Simulation summary

CsPb$_{3}$Br$_{7}$ (C2/m, No. 12) by r2SCAN+rVV10 -> mean Bader basin volume (Cs) 39.0 Å³, mean Bader basin volume (Pb) 25.2 Å³, mean Bader basin volume (Br) 37.3 Å³